We ran r2SCAN+rVV10 on CdSn2O2(PO4)2 (P21/c) and found that its magnetic moment per atom is 0.00 μB per atom.
We ran DFT-r2SCAN on Co2Ni2Cu3 (R-3m, rhombohedral) and found that its magnetic moment per atom is 0.73 μB per atom.
We ran optB86b-vdW on Ce2AsCl2I (P4mm, tetragonal) (+3% strain applied along the [001] axis) and found that its magnetic moment per atom is 0.31 μB per atom.
We ran DFT-HSE06 on NbMn2O6 (C2/m, monoclinic) and found that its magnetic moment per atom is 0.78 μB per atom.
We ran DFT-PBEsol on Ti2CoPt2CuAl2 (P-4m2, tetragonal) (remark: not the ground state) and found that its magnetic moment per atom is 0.24 μB per atom.
We ran r2SCAN+U on Na2InVF8 (Cmmm, orthorhombic) and found that its magnetic moment per atom is 0.17 μB per atom.
When MnSnSe3 (P21/m, monoclinic) is calculated with r2SCAN+rVV10, the magnetic moment per atom is 0.00 μB per atom.
We ran r2SCAN+rVV10 on LiAsTeO6 (P-421m, tetragonal) and found that its magnetic moment per atom is 0.00 μB per atom.
We ran r2SCAN+rVV10 on V3S2 (I4/mmm, tetragonal) and found that its magnetic moment per atom is 0.00 μB per atom.
We ran DFT-r2SCAN on Ni3Pt4Sb (I4/mmm, tetragonal) and found that its magnetic moment per atom is 0.38 μB per atom.
When the ScCr2Te4(001) surface (C2/m, monoclinic) (thickness t = 6.1 Å) is calculated with TASK, the magnetic moment per atom is 1.01 μB per atom.
When V2Ni6Ru (C2/m, monoclinic) is calculated with DFT-r2SCAN, the magnetic moment per atom is 0.20 μB per atom.